First-principles data

| compound | symmetry | functional | imaginary part of the interband dielectric function at 3 eV | imaginary part of the interband dielectric function at 5 eV |
|---|---|---|---|---|
| tetragonal Ag1 Ir2 Sc3 | P4/mmm | DFT (r2SCAN) | 8.1 | 13 |